Calculated properties

CdSnF4 (Pc) was studied in r2SCAN+rVV10, an upper bound, where its E_nonpolar − E_polar equals -2.5 meV atom⁻¹ and its polarisation reversal barrier equals 38.2 meV atom⁻¹.
Within r2SCAN+rVV10, an upper bound, CaSn2F6 (Cmc21) is found to have an E_nonpolar − E_polar of 28.9 meV atom⁻¹ and a polarisation reversal barrier of 28.9 meV atom⁻¹.
Within vdW-DF-cx, NbReO6 (I4mm) is found to have an E_nonpolar − E_polar of 18.0 meV atom⁻¹ and a polarisation reversal barrier of 18.0 meV atom⁻¹.
Within r2SCAN+rVV10, K2Pb(OH)6 (R-3) is found to have an E_nonpolar − E_polar of 0.0 meV atom⁻¹ and a polarisation reversal barrier of 0.0 meV atom⁻¹.
KH3TeO4 (P21) was studied in r2SCAN+rVV10, an upper bound, where its E_nonpolar − E_polar equals 18.3 meV atom⁻¹.
Within r2SCAN, an upper bound, Na2Ti2O5 (C2/m) is found to have an E_nonpolar − E_polar of 0.0 meV atom⁻¹ and a polarisation reversal barrier of 0.0 meV atom⁻¹.
AgZnScS3 (R3m) was studied in DFT (r2SCAN), where its E_nonpolar − E_polar equals 0.5 meV atom⁻¹ and its polarisation reversal barrier equals 4.0 meV atom⁻¹.
Within r2SCAN+rVV10, Na2Sn(OH)6 (R-3) is found to have an E_nonpolar − E_polar of 0.0 meV atom⁻¹ and a polarisation reversal barrier of 0.0 meV atom⁻¹.
Within r2SCAN+rVV10, ice XIc (H2O) is found to have an E_nonpolar − E_polar of 111.1 meV atom⁻¹ and a polarisation reversal barrier of 111.1 meV atom⁻¹.
BaSb2Xe5F22 (Fmmm) was studied in r2SCAN, an upper bound, where its E_nonpolar − E_polar equals 0.0 meV atom⁻¹ and its polarisation reversal barrier equals 0.0 meV atom⁻¹.
TmAg2SbS4 (P2) was studied in DFT (r2SCAN), where its E_nonpolar − E_polar equals 8.4 meV atom⁻¹ and its polarisation reversal barrier equals 14.6 meV atom⁻¹.